DFT results

barium strontium germanide (BaSrGe) (space group Pnma) | DFT (r2SCAN) | r2SCAN gap without the coupling: 0.19 eV
NH₄B₆PO₁₀(OH)₄·H₂O (space group P-1) | r²SCAN+rVV10 | elastic constant (C44): 26.9 GPa | elastic constant (C55): 22.5 GPa | elastic constant (C66): 18.4 GPa | elastic constant (C14): -8.5 GPa | elastic constant (C15): 10.3 GPa | elastic constant (C16): -10.7 GPa
cesium promethium vanadium oxide (Cs₃PmV₂O₈) (space group P-3m1) | r²SCAN shifted to the HSE06 gap (remark: 4f levels left out) | onset of direct absorption at 1 per μm: 5.04 eV | calculated onset above band gap: 0.11 eV | onset of direct absorption at 10 per μm: 5.31 eV | direct absorption at 589 nm: 0.00 per μm | efficiency of an ideal solar cell 0.5 μm thick by direct absorption: 0.0 %
α-sodium monouranate | r²SCAN shifted to the HSE06 gap + spin-orbit coupling | refractive index at 589 nm (along a): 1.80 | refractive index at 589 nm (along b): 1.93 | refractive index at 589 nm (along c): 2.03
intermetallic Au₁₂Zn₃Cu (space group Im-3m), ε_biax = -1.2% in the (001) plane | PET-OMAD-S (machine-learned potential) | volume: 15.9 Å³/atom
LaGaC6 (space group P6/mmm), (0001) surface | r²SCAN+D4 | surface energy: 0.18 J/m2
cubic CsFeO₂ | r²SCAN+U | electron effective mass: 9.90 m_e
CaAl2SiO6 (space group Cc), electrons | HSE06 + spin-orbit coupling | Seebeck coefficient at 900 K (doping 1e+18 per cm³): -529 μV/K | Seebeck coefficient at 900 K (doping 1e+19 per cm³): -333 μV/K | Seebeck coefficient at 900 K (doping 1e+20 per cm³): -152 μV/K
TlInZrBr6 (space group R3) | hybrid DFT (HSE06) (remark: doubtful: it includes the strain energy of another functional's geometry) | energy of mixing from Tl2ZrBr6 and In2ZrBr6 in the R-3 structure: -0.218 meV/atom
titanium tantalum chromium germanide (Ti₄TaCrGe₄) (space group P3m1) | DFT-PBEsol | formation energy: 0.11 eV/atom
intermetallic MoRhPt (space group I4mm) | DFT (r2SCAN) | mean interband ε2 from 800 to 2500 nm: 69
intermetallic YbPdGa(1 0 0) surface (space group Pnma), top layer Yb, then Yb and, on the other side, top layer Ga, then Pd | DFT (r2SCAN) | mean surface energy: 1.20 J/m² | mean tensile surface stress averaged over directions: 0.7 N/m
GeAs₂O₄ (space group P2₁/c), H in an interstitial position, under the most favorable growth conditions for the defect | r²SCAN with HSE06 band edges (remark: further charges may be stable) | formation energy with Fermi level in mid gap: 1.43 eV
intermetallic Mn₂VAl (space group P4/mmm) | DFT (r2SCAN) | interband ε2 (0.5 eV): 12 | interband ε2 (0.75 eV): 16 | interband ε2 (1 eV): 25 | interband ε2 (1.25 eV): 22 | interband ε2 (1.5 eV): 20 | interband ε2 (2 eV): 16
cubic KZnF₃(110)/orthorhombic Sb₂Se₃(100) heterostructure | r²SCAN+rVV10 with HSE06 band edges | valence offset (film less substrate): -3.04 eV | conduction offset (film less substrate): 2.00 eV
intermetallic Nb₃Ti₂Mo₂ (space group R-3m) | r²SCAN+rVV10 | density of states within about 0.2 eV of the Fermi level: 1.084 states/eV per atom
Fm-3m YSe(100) on P4/nmm SnO(001) | r²SCAN+rVV10 (remark: this method failed a lab check: work of separation) | work of separation: 0.59 J/m²
intermetallic SrCd₃Ga₂ (space group P6/mmm) | MS2 | volume: 23.3 Å³/atom
intermetallic Ba₈PdSn₂ (space group C2/m) | DFT (r2SCAN) | net spin moment (with spin-orbit coupling): 0.96 μB per formula unit
intermetallic MgMnAu₂ (space group P4/mmm) | r²SCAN + spin-orbit coupling | magnetic anisotropy constant: -2.13 MJ/m³ | magnetic anisotropy energy: -0.91 meV per magnetic atom | spin magnetisation: 0.74 T
BaGa7 (space group C2/m) | DFT (r2SCAN) | electrons per atom (filled shells, Ba 5p): 5.9 | band centre from the Fermi level (filled shells, Ba 5p): -14.22 eV | electrons per atom (filled shells, Ga 4s): 1.1 | band centre from the Fermi level (filled shells, Ga 4s): -6.36 eV | electrons per atom (filled shells, Ga 4p): 2.1 | band centre from the Fermi level (filled shells, Ga 4p): -3.75 eV
intermetallic VCo₃Al₂ (space group P4/mmm), -2.4% [001] uniaxial strain | DFT-PBEsol (remark: without LO-TO splitting) | highest zone-center phonon: 386 cm-1
intermetallic Fe₄Al₃ (space group I4/mmm), under uniaxial strain of +4.5% in the [001] direction, other dimensions fixed | MEAM (force field) (remark: without LO-TO splitting) | highest zone-center phonon: 334 cm-1
C₁₀H₁₀N₂NiS₈ (space group P2₁/c) | r²SCAN+rVV10 shifted to the HSE06 gap | refractive index at long wavelengths: 3.41 | electronic permittivity: 11.7 | refractive index at 589 nm: 2.09 | birefringence at long wavelengths: 1.797 | birefringence at 589 nm: 0.569 | onset of direct absorption at 1 per μm: 0.62 eV
Cu2ZnSnSe4 (space group I-42m), electrons | r²SCAN + spin-orbit coupling (remark: The undoped crystal's own electrons and holes change the coefficient by 10 μV/K or more up to 10¹⁸ per cm³ at 300 K, up to 10¹⁹ at 600 K and up to 10²⁰ at 900 K, and the second set's often at heavier doping and lower temperature too. Those values hang on the gap, and on giving electrons and holes the same relaxation time. r2SCAN usually makes a gap too narrow. HSE06 gives these bands a gap of 0.57 eV) | highest power factor over relaxation time (300 K): 3.9 ×10¹⁰ W/(m K² s) | highest power factor over relaxation time (600 K): 13 ×10¹⁰ W/(m K² s) | highest power factor over relaxation time (900 K): 23 ×10¹⁰ W/(m K² s)
LiCa₅CoPd₃N₂ (space group Pmm2), double counting: fixed, bands: pbesol, kelvin: 600 | PBEsol+DMFT at 600 K with a fixed double counting, paramagnetic | paramagnet's gap by DMFT: 0.0 eV | mass enhancement by DMFT: 3.11 | electronic heat capacity coefficient γ by DMFT, per formula unit: 41.8 mJ/(mol K²) | paramagnet's largest lasting local moment along one axis by DMFT: 1.24 μB | largest instantaneous local moment along one axis by DMFT: 1.72 μB
Ba₂Ta₆O₁₅(SeO₃)₂ (space group C2/m), at a temperature of 300 K | DFT (r2SCAN) | cubic forces at classical thermal displacements percent of harmonic: 14 | four phonon percent of heat carrying phonons scattering: 13 | tunnelling percent of conductivity: 34
YCdIO6 (space group P-31c) | DFT (r2SCAN) | electron effective mass: 0.42 m_e
calcium indium lead chloride (CaIn₂PbCl₆) (space group R3) | PET-MAD-S 1.6 (machine-learned potential) | lowest optical phonon at the zone centre (negative if imaginary): 29.90 cm⁻¹
Ba3IrO5 (space group Immm), (001) surface, ending in Ba over 2 O | DFT (r2SCAN) | outer atoms move out from slab middle (Ba): -0.15 Å
RbPd(SO₄)₂ (space group P-1) | DFT (r2SCAN) | electron effective mass: 4.50 m_e
cesium potassium tungsten sulfide (CsKWS₄) (space group P2₁/m) | r²SCAN+rVV10 | field gradient Vzz (Cs): 2.12 ×10²¹ V/m² | field gradient's asymmetry (Cs): 0.38 | quadrupole coupling size (Cs): 0.175 MHz | highest NQR line (Cs): 0.037 MHz | field gradient Vzz (K): -1.31 ×10²¹ V/m² | field gradient's asymmetry (K): 0.96